Computed values

crystal; symmetry; method; result
Hg1 Se3 Te3 Zn5; P3m1, #156; PBEsol; "unit cell volume 312.8 Å³; number of formula units Z 1; volume per atom 26.07 Å³"
YPdC2; Amm2; PET-OMat-S (machine-learned potential); unit cell volume (Z = 2) 110.3 Å³
CoPtNi2; P4mm; EAM (force field); unit cell volume (Z = 1) 46.98 Å³
strontium sulfide SrS₂; C2/c, #15; PBEsol; volume of the unit cell (12 atoms) 294.2 Å³
Dion–Jacobson RbSr₂Nb₃O₁₀; -; HSE06; unit cell volume (16 atoms) 235.0 Å³
Cl1 Ge2 Sc3; P-3m1, #164; PET-OMAD-S (machine-learned potential); conventional cell volume (6 atoms) 121.5 Å³
LaClAt2; R3m; r2SCAN+D3(BJ); cell volume V (hexagonal axes, Z = 3) 474.7 Å³
Ag1 Ga1 Se4 Si1; P1, #1; r2SCAN; "unit cell volume (Z = 3) 547.7 Å³; volume per atom 26.08 Å³"